Simulation summary

yttrium nickel antimonide (YNiSb) [F-43m], +3% strain along [001], no Poisson relaxation by GW (G0W0 from PBE) => calculated energy gap 0.79 eV
lithium iron oxide (Li2Fe3O5) [P1] by r2SCAN+U => calculated minimum direct band gap 0.98 eV